| crystal | symmetry | method | remark | result |
|---|---|---|---|---|
| Ag2 Co2 F7 | #141 | r2SCAN+U | - | stiffness coefficient c11 139 GPa; stiffness coefficient c12 69.7 GPa; stiffness coefficient c13 75.0 GPa; stiffness coefficient c33 124 GPa; stiffness coefficient c44 35.8 GPa; stiffness coefficient c66 23.3 GPa |
| amorphous Si90H10 (mass density 2.199 g cm⁻³) | - | r2SCAN+rVV10 | a learned potential made the glass | cv (harmonic, 500 K) 0.872 J/g·K; cv (harmonic, 600 K) 0.897 J/g·K |
| B2 Fe1 W1 | #38 | r2SCAN+SOC | - | W orbital moment for magnetization along the b axis -0.017 μB; Fe orbital moment for magnetization along the b axis 0.087 μB; mL(Fe) with spins along the a direction 0.078 μB |
| Ba2 Ga4 In3 Sn1 | #115 | r2SCAN | - | 5p-projected electron count per Ba site in the occupied bands 5.9; barium 5p band centre (filled states only, Fermi level at zero) -14.18 eV; 5s-projected electron count per In site in the occupied bands 1.1; indium 5s band centre (filled states only, Fermi level at zero) -5.89 eV; 5p-projected electron count per In site in the occupied bands 2.2; indium 5p band centre (filled states only, Fermi level at zero) -3.24 eV |
| Au4 Pd1 Pt4 | #139 | r2SCAN | - | distance between nearest platinum atoms 2.78 Å; distance between the nearest palladium and gold atoms 2.82 Å |
| In2 Li2 S6 Si1 | #9 | PBEsol | - | formation energy -0.88 eV atom⁻¹ |
| Al1 Au8 Zn2 | #12 | r2SCAN | - | formation energy -0.18 eV atom⁻¹ |
| Ca2Au2In | P4/mbm | r2SCAN | - | unsigned quadrupole coupling constant (QCC) of In 155 MHz; position of the highest-frequency peak in the indium NQR spectrum 25.8 MHz |